Computed values

crystal  space group  functional  remark  result
orthorhombic IrPSe  Pca2$_{1}$  r²SCAN+rVV10  -  magnetic moment per formula unit 0.00 μB
Fe6Co2PdNi  P4mm  DFT (PBEsol)  another spin order may be lower  total spin moment 20.57 μB/formula unit
HfFeHg4  F-43m  vdW-DF2  another spin order may be lower  total spin moment 2.01 μB per formula unit
RbK2GaBi2  Ibam  r²SCAN+rVV10  -  total magnetic moment 0.00 μB per formula unit
cubic thallium lead telluride (TlPb$_{3}$Te$_{4}$)  Pm$\bar{3}$m  r2SCAN meta-GGA  -  total spin moment per formula unit 0.00 μB
hexagonal HLaTe  P6$_{3}$/mmc  DFT (PBE)  -  magnetic moment per formula unit 0.00 μB
C15 LaPt2  Fd-3m  RPBE  -  net magnetic moment 0.00 μB/formula unit
monoclinic scandium tantalum oxide (ScTaO$_{4}$)  C2/m  r2SCAN meta-GGA  -  total magnetic moment 0.00 μB per formula unit
monoclinic CoPtPdNi intermetallic  P2/m  r2SCAN meta-GGA  another spin order may be lower  magnetic moment 3.46 μB per formula unit
ScRh3Ge  Pnma  r2SCAN meta-GGA  -  net moment 0.00 μB per formula unit
cubic TaCo$_{2}$ intermetallic  Fd$\bar{3}$m  DFT (PBEsol)  -  magnetic moment 0.53 μB per formula unit
monoclinic BiCl$_{8}$Sb  P2$_{1}$/c  rev-vdW-DF2  -  net magnetic moment 0.00 μB/formula unit
tetragonal SmIrAl$_{6}$ intermetallic  P4/mmm  PBEsol+SOC  not the ground state  net magnetic moment 5.67 μB/formula unit
Y3MgZn4  P4/mmm  r²SCAN+rVV10  -  net moment 0.00 μB/formula unit
tetragonal vanadium tin oxide (VSn$_{2}$O$_{6}$)  P4$_{2}$/mnm  HSE06 hybrid DFT  not the ground state  net moment 1.00 μB per formula unit
GeTeSe  P21/m  vdW-DF3-opt2  -  total spin moment per formula unit 0.00 μB